Computed values

Compound, Space group, Method, Computed gap of one spin [eV]
BiCu3O6, Cmmm, DFT-HSE06, 1.86
Yb2PdWO6, C2/m, DFT-HSE06, 2.16
La5V3O7S6, Pmmn, DFT-HSE06, 2.27
Cu2AsO4, I41/amd, DFT-HSE06, 2.42
Ag3ZrCl2F6, C2/m, DFT-HSE06, 4.27
Ag3PbBr2F6, C2/m, DFT-HSE06, 1.92
Ba2GaF8, P-1, DFT-HSE06, 9.15